at 532 nm, r2SCAN carried to HSE06's gap by Miller's rule predicts that Zn(IO3)Cl [R3] (wavelength: 532) has a phase-matched effective d at 532 nm in the best direction of 0.00 pm/V, a phase-matched d²/n³ at 532 nm of 0.00 pm²/V², a powder's d at 532 nm of 4.56 pm/V and a largest d for like polarisations at 532 nm of 6.70 pm/V.